Calculated properties

Formula  Symmetry  Method  Result
monoclinic Pt5RhTe12  C2/m, no. 12  r2SCAN+rVV10  convex hull distance ΔE_hull 14 meV per atom; atomization energy per atom 4.12 eV atom⁻¹; electronic density of states at the Fermi level N(EF) 0.13 per eV per atom; Sommerfeld constant without mass enhancement 5.4 mJ/(mol K²); mass density 9.22 g/cc; SOC-corrected formation energy -0.412 eV atom⁻¹
hexagonal Ba5InGa5  P-6m2, no. 187  r²SCAN  convex hull distance ΔE_hull 14 meV per atom; atomization energy per atom 2.95 eV atom⁻¹; electronic density of states at the Fermi level N(EF) 0.51 per eV per atom; Sommerfeld constant without mass enhancement 13.2 mJ/(mol K²); mass density 5.37 g/cc
orthorhombic InNiO3  Pnma, no. 62  PBEsol+DMFT  Sommerfeld coefficient γ 12.740 mJ/(mol K²)
hexagonal CrAl5  P6_322, no. 182  r²SCAN  lowest zone-centre optic mode frequency (negative when imaginary) 157.9 cm^-1; mean coefficient of linear thermal expansion at room temperature 10.88 ppm/K; linear thermal expansivity normal to the c-axis at room temperature 11.34 ppm/K; c-axis coefficient of thermal expansion (CTE) at room temperature 9.955 ppm/K; thermodynamic Grüneisen parameter γth at room temperature 1.634; isobaric heat capacity at room temperature 132.12 J/(mol K)